- CaHf$_2$Ni$_9$ intermetallic in R$\bar{3}$m: DFT-r2SCAN net magnetic moment 0.1 μB/atom
- cobalt palladium bromide (CoPdBr$_4$) in C2/c: r2SCAN+U+rVV10 net magnetic moment 0.0 μB/atom
- rubidium copper bromide (RbCu$_2$Br$_3$) in Pnma: r2SCAN+rVV10 net magnetic moment 0.0 μB/atom
- Ca2Ru2O7 in Fd-3m: DFT-HSE06 net magnetic moment 0.0 μB/atom